Calculated properties

At the r2SCAN+rVV10 level, RbNaMgTe2 [I-4m2] shows a unit cell volume of 342.4 Å³, a number of atoms in the cell of 10 and a volume per atom of 34.24 Å³.
At the SevenNet-l3i5+D3(BJ) (machine-learned potential) level, TiGeO4 [I-4m2] shows a unit cell volume of 134.5 Å³ and a number of formula units Z of 2.